DFT results

formula & symmetry & method & remark & result \\
\hline
Cu$_{2}$AsF & P$\bar{1}$, No. 2 & r2SCAN+rVV10 & - & magnetic moment per formula unit 0.00 μB \\
ScBe$_{2}$C$_{2}$ & P6$_{3}$/mmc, No. 194 & r2SCAN & - & magnetic moment 0.00 μB/formula unit \\
ZrNbMn$_{3}$Zn & P$\bar{3}$m1, No. 164 & r2SCAN & - & total magnetic moment 0.00 μB/formula unit \\
Rh$_{4}$CoSi$_{2}$ & R$\bar{3}$m, No. 166 & AM05 & other calculations of this phase find no net moment & magnetic moment per formula unit 2.35 μB \\
PdGeS3 & Pmma & HSE06 & - & net moment 0.00 μB/formula unit \\
Sr4Pb4FeAl3V4O24 & P-43m & HSE06 & - & magnetic moment 0.00 μB per formula unit \\
Y$_{4}$ZnTe & Pnma, No. 62 & r2SCAN & - & net magnetic moment 0.19 μB per formula unit \\
KZn4As2P & P4/mmm & r2SCAN & - & magnetic moment 0.00 μB per formula unit \\
Ge$_{2}$Si$_{2}$BiAs$_{5}$ & P$\bar{3}$m1, No. 164 & r2SCAN+rVV10 & - & magnetic moment per formula unit 0.00 μB \\
CdMn$_{2}$Te$_{4}$ & Fd$\bar{3}$m, No. 227 & r2SCAN & - & magnetic moment per formula unit 8.00 μB \\
Ba3TeS2 & P-3m1 & r2SCAN+rVV10 & - & total spin moment 0.00 μB per formula unit \\
Ca$_{2}$Pt$_{3}$O$_{8}$ & R$\bar{3}$m, No. 166 & r2SCAN & - & magnetic moment 0.00 μB/formula unit \\
tetragonal Cr1 F8 Ti1 & P41212, no. 92 & r2SCAN+U+rVV10 & the magnetic order is undecided & magnetic moment 2.0 μB per formula unit \\
Ag8Cu8Hg8Ge7MoS32 & I-4 & r2SCAN & the magnetic order is undecided & net magnetic moment 1.98 μB per formula unit \\
Hg2PoSe & Cmmm & r2SCAN+rVV10 & - & net moment per formula unit 0.00 μB \\
NaTi$_{4}$Te$_{8}$ & R$\bar{3}$m, No. 166 & r2SCAN+rVV10 & the magnetic order is undecided & net moment 1.19 μB/formula unit \\